DFT results

| formula | space group | case | theory | remark | result |
|---|---|---|---|---|---|
| CaRuPb2O6 | R-3, #148 | +1.5% uniaxial strain along [1-100] | r²SCAN | - | density of states N(E) averaged over approximately EF ± 0.2 eV 0.205 states/eV per atom; DOS spin polarization near EF 98.04 %; max. atomic spin moment ms 1.336 Bohr magnetons; strain energy Es 1.025 meV/atom; uniaxial tensile stress (negative in compression) 1.583 GPa |
| thulium deposited on aluminum nitride (10-10) | - | - | r2SCAN with HSE06 band edges | this method failed its lab check; 4f levels left out | Ec − EF at the interface 1.91 eV; EF − Ev at the interface 3.70 eV |
| cubic lithium(110)/orthorhombic gadolinium aluminate (100) interface | - | - | r2SCAN+rVV10 | - | shortest nearest-neighbour distance across the interface 1.84 Å; interface dipole (ID) 0.26 eV |
| Cu2ZnIn2S5 | C2221, #20 | - | r²SCAN | - | shear modulus μ 29 GPa; E 77 GPa |
| PbCrSeO6 | C2, #5 | - | r²SCAN | - | distance to the convex hull 111 meV/atom; cohesive energy Ec 4.19 eV per atom; ρ 6.25 g/cm³; formation energy E_f calculated with spin–orbit coupling (SOC) -1.271 eV per atom |
| BeCd2S2Se | I-4m2, #119 | - | PET-OMAD-S (machine-learned potential) | - | mean atomic volume 21.7 Å³ per atom |
| Cu6PaO8Cl | Fm-3m | - | r²SCAN | - | distance to the convex hull 0.0 meV/atom; cohesive energy Ec 4.83 eV per atom; ρ 6.40 g/cm³; formation energy E_f calculated with spin–orbit coupling (SOC) -1.474 eV per atom |
| CuPt-ordered Ga2AsP | R3m | Si on Ga's site, site 3a at 0 0 0, in the growth that favours it most | r2SCAN with HSE06 band edges | - | formation energy in the +1 charge state with the Fermi level at the valence band maximum -0.56 eV; formation energy in the 0 charge state with the Fermi level at the valence band maximum 1.28 eV; formation energy in the -1 charge state with the Fermi level at the valence band maximum 3.38 eV |
| Ag7Sb | P4/mmm, #123 | - | r2SCAN+rVV10 | - | ρ 10.15 g/cm³; cohesive energy Ec 3.09 eV per atom; density of states at the Fermi level 0.279 per eV per atom |
| Cs2PdI2Br2 | Pmm2, #25 | - | r2SCAN+rVV10 | - | Vzz(I) 59.7 ×10²¹ V/m²; I quadrupolar asymmetry parameter ηQ 0.17; magnitude of the I quadrupole coupling constant 992 MHz; highest pure quadrupole resonance frequency of iodine 296 MHz; Vzz(Br) 33.5 ×10²¹ V/m²; Br quadrupolar asymmetry parameter ηQ 0.22 |
| Hf2Mo | Cmcm, #63 | - | HSE06 | - | mean atomic volume 20.0 Å³ per atom |
| hexagonal FeInO3 | - | (10-10) face, FeO2-terminated, with In2O2 beneath | r2SCAN+U | - | position of filled surface states above the valence band edge 0.28 eV; depth of empty surface states below the conduction band minimum 0.55 eV; average surface stress (fxx + fyy)/2 (positive in tension) 1.5 N/m |
| BaGd2Si3O10 | P21/m, #11 | - | r²SCAN | - | incompressibility 92 GPa |
| tetragonal niobium arsenide (001) contact on tetragonal silver pertechnetate (001) | - | - | r2SCAN+rVV10 with HSE06 band edges | this method failed a lab check: a barrier's change between two metals on one substrate | EF − Ev at the interface 2.44 eV |
| ScBiTe | P4/nmm, #129 | - | PET-OMAD-S (machine-learned potential) | - | softest optical mode frequency at q = 0 (negative if unstable) 33.46 cm-1 |
| alpha-aluminum(III) oxide | R-3c, #167 | O-site vacancy (VO) | r2SCAN with HSE06 band edges | - | no-phonon line energy for hole trapping by the defect in charge state 0 4.18 eV; dFC (hole capture, initial charge state 0) 1.72 eV; average phonon energy for hole capture in charge state 0 71 meV; lower bound on the HR factor for hole capture at charge 0 24.2; classical barrier ΔEb for non-radiative hole capture in the 0 charge state 0.88 eV; luminescence peak if a centre of charge 0 captures a hole radiatively 2.46 eV |
| Zr4C2SbS | P-6m2 | - | r²SCAN | - | shear modulus μ 79.9 GPa; E 205 GPa; Poisson's ratio 0.28; ρ 6.72 g/cm³; incompressibility K 155 GPa; Ranganathan–Ostoja-Starzewski anisotropy index 0.60 |
| rubidium ferrate(VI) | Pnma, #62 | - | r2SCAN+U | - | mean atomic volume 18.2 Å³ per atom |
| Co3Sn7 | Im-3m | (310) surface, no spin | r²SCAN | - | surface energy per unit area 0.63 J/m2 |
| BaLa2Ir | R-3m, #166 | - | r²SCAN | - | distance between the nearest lanthanum and iridium atoms 2.88 Å; Ba–Ba nearest-neighbor distance 4.29 Å |
| BaGe6N8 | Imm2, #44 | - | r²SCAN | - | incompressibility 131 GPa |
| BaZnSe2 | Pmc21, #26 | - | r2SCAN+rVV10 | - | conduction-band density-of-states effective mass 0.36 m₀; conduction band effective density of states Nc at 300 K 5.5e+18 cm⁻³; CB1–CB2 separation 0.67 eV; mh 1.1 m₀; hole DOS mass mdh 1.5 m₀; effective density of states for holes at T = 300 K 4.5e+19 cm⁻³ |
| Cr2MnPd9 | P4/mmm | - | r²SCAN | - | magnitude of the Mn quadrupole coupling constant 0.964 MHz; highest pure quadrupole resonance frequency of manganese 0.289 MHz |
| Hf6PdGe2 | P-62m, #189 | - | r²SCAN | - | E_form -0.56 eV per atom |
| YPt5Sn2 | Immm, #71 | - | r²SCAN | - | elastic constant C44 44.2 GPa; elastic constant C55 39.9 GPa; elastic constant C66 64.9 GPa |
| cubic gold(111)/hexagonal barium aluminate (0001) interface | - | - | r2SCAN+rVV10 | - | shortest nearest-neighbour distance across the interface 2.50 Å; interface dipole (ID) 0.795 eV |
| monoclinic palladium diselenide | - | - | r²SCAN | - | conduction-band effective mass 0.22 m₀ |
| La3YGe2C | Immm | - | r²SCAN | - | ħω_p 1.13 eV; root-mean-square Fermi velocity 3.22 ×10⁵ m/s; figure of merit ρ0λ 138 ×10⁻¹⁶ Ω m²; minimum unscreened plasma frequency 1.08 eV; ωp,max 1.20 eV; ρλ product along the best axis 130 ×10⁻¹⁶ Ω m² |
| YSbS | P4/nmm, #129 | - | r²SCAN | - | bare conduction-electron plasma energy Ep 5.02 eV; unscreened plasma energy (minimum over polarisation directions) 0.35 eV; lowest plasmon frequency 16.71 eV; solar absorptance αs (opaque) 49 %; spectral width of the indefinite-permittivity range 0.92 eV |
| C14H12ClIN2O3 | P-1, #2 | - | r2SCAN+rVV10 | - | distance to the convex hull 250 meV/atom; cohesive energy Ec 4.98 eV per atom; ρ 1.95 g/cm³; formation energy E_f calculated with spin–orbit coupling (SOC) -0.225 eV per atom |
| CrCoRuGe | F-43m, #216 | - | r2SCAN with spin–orbit coupling | - | μ₀M_spin 0.70 T |
| pseudobrookite magnesium dititanate | - | Mg-site vacancy (VMg) | r2SCAN with HSE06 band edges | - | (3+/2+) triple donor level above the valence band 0.97 eV; (3+/2+) triple donor level below the conduction band 3.52 eV; (2+/+) double donor level above the valence band 1.19 eV; (2+/+) double donor level below the conduction band 3.29 eV |